DFT (r2SCAN) predicts that NiAgS2 [R-3m, no. 166] has a volume of 17.8 Å³/atom.
hybrid DFT (HSE06) predicts that SnZnGe2O6 [C2/c, no. 15] has a computed direct gap Eg^dir of 3.42 eV, a computed band gap in the presence of spin-orbit coupling of 3.32 eV and a computed direct gap Eg,dir with spin-orbit coupling included of 3.41 eV.
DFT (r2SCAN) predicts that Ru2SnSi [P4/mmm] has an absorption cross section per unit volume of a small sphere in water from 400 to 700 nm of 14 μm²/μm³ and an absorption cross section per unit volume of a small sphere in water from 700 to 1350 nm of 7.3 μm²/μm³.
r²SCAN+U predicts that MnOF [C2/m] (at 600 K) has a κph ∥ a of 2.6 W/(m·K), a LTC along the b-axis of 9.0 W/(m·K) and a κph ∥ c of 10 W/(m·K).
r²SCAN+U predicts that PtMnSbO6 [C2/c, no. 15] has an unsigned quadrupole coupling constant (QCC) of Sb of 101 MHz and a max. NQR freq. (Sb) of 29.0 MHz.
DFT (r2SCAN) gives AgRu2Sc3 [P4/mmm, no. 123] (remark: metallic, and in good metals electrons carry most of the heat) a ratio of bulk to shear moduli (K/G) of 2.36, a compressional wave velocity of 5.09 km/s, a transverse speed of sound of 2.65 km/s, a mean acoustic wave velocity of 2.96 km/s, a Debye temperature (ΘD) of 340 K and a minimum lattice thermal conductivity of 0.86 W/(m·K).
r²SCAN+rVV10 predicts that C16H12K2O6 [P21/c, no. 14] has an elastic stiffness constant C46 of 0.6 GPa.
DFT (r2SCAN) predicts that Al2Ge2O7 [P21/c] has a shortest Ge–O distance of 1.71 angstrom and a shortest Al–O distance of 1.75 angstrom.
hybrid DFT (HSE06) predicts that TaFeAs [F-43m] has a computed band-gap energy of 1.69 eV.
HSE06@PBE predicts that SiSe2 [I-42d, no. 122] (at the lattice parameters of GeSe2) has a computed band-gap energy of 3.25 eV. Experiment gives unstrained SiSe2 (phase not stated) a band gap of 2.4 eV.
HSE06 + spin-orbit coupling predicts that electrons in the conduction band of In4SeS3 [Pmn21, no. 31] has a max. power factor/τ (T = 300 K) of 3.3 ×10¹⁰ W/(m K² s), a max. power factor/τ (T = 600 K) of 9.2 ×10¹⁰ W/(m K² s) and a max. power factor/τ (T = 900 K) of 19 ×10¹⁰ W/(m K² s).
r²SCAN+rVV10 gives AlVSeS3 [Cm] a theoretical density of 3.52 g cm⁻³, an energy relative to competing phases of 64 meV/atom and an atomisation energy per atom of 4.42 eV per atom.
DFT (r2SCAN) predicts that AlFe6V5 [Immm, no. 71] has a volume magnetization μ0M of 0.38 T and a Fermi-level spin polarization of -18 %.
QSGW predicts that VHfF6 [Fm-3m, no. 225] (at the lattice parameters of HfNbF6) has a computed band-gap energy of 7.46 eV.
DFT (r2SCAN) gives IrRuSrSi2 [I-4m2, no. 119] a 4d orbital population per Ru atom (occupied states) of 7.7, an EF-referenced center of mass of the occupied Ru 4d partial DOS of -2.48 eV, a 5d orbital population per Ir atom (occupied states) of 8.2, an EF-referenced center of mass of the occupied Ir 5d partial DOS of -3.33 eV, a 3p orbital population per Si atom (occupied states) of 2.9 and an EF-referenced center of mass of the occupied Si 3p partial DOS of -3.59 eV.
DFT (r2SCAN) predicts that ZrMnFeP2 [I-4m2] has a 4d orbital population per Zr atom (occupied states) of 3.1, an EF-referenced center of mass of the occupied Zr 4d partial DOS of -3.20 eV, a 3d orbital population per Mn atom (occupied states) of 6.2, an EF-referenced center of mass of the occupied Mn 3d partial DOS of -2.02 eV, a 3d orbital population per Fe atom (occupied states) of 7.1 and an EF-referenced center of mass of the occupied Fe 3d partial DOS of -2.15 eV.
r²SCAN shifted to the HSE06 gap gives Zr2N2Se [P-3m1, no. 164] a long-wavelength refractive index of 2.93, an ion-clamped dielectric constant of 8.61, a refractive index at 589 nm of 3.16, an optical anisotropy Δn in the long-wavelength limit of 0.073, a Δn at 589 nm of 0.070 and a threshold energy for direct absorption of 1 per micrometer of 2.82 eV.
DFT (r2SCAN) gives Cu15Mn2La2 [R-3m, no. 166] a ħω_p of 2.70 eV, a root-mean-square Fermi velocity of 2.68 ×10⁵ m/s, a ρ0 × λ of 20.0 ×10⁻¹⁶ Ω m², a smallest intraband plasma frequency of 2.60 eV, a maximum plasma energy ħω_p of 2.75 eV and a ρλ product along the best axis of 19.2 ×10⁻¹⁶ Ω m².
MACE-MPA-0 (machine-learned potential) predicts that Ta4Pd [I4/m] (remark: without LO-TO splitting) has a top zone-centre optical mode of 146 cm^-1.
DFT (r2SCAN) gives Ga2InTi9 [P4/mmm, no. 123] a compression modulus of 111 GPa.
DFT (r2SCAN) gives KAg2Cd2F7 [Imm2] a hole effective mass along the c axis of 0.92 m_0 and an effective mass of holes in the a direction of 4.5 m_0.
DFT (r2SCAN) gives Al2Y6CO [Fm-3m, no. 225] an average interband contribution to Im(ε) in the 800–2500 nm range of 8.6.
DFT (r2SCAN) predicts that K2Mg(H2P2O7)2·2H2O [P-1, no. 2] (300 K) has a cubic-to-harmonic force ratio in percent at classical thermal displacements of 16.
DFT (PBEsol) gives Sc2HfN [Immm] an enthalpy of formation of -0.99 eV per atom.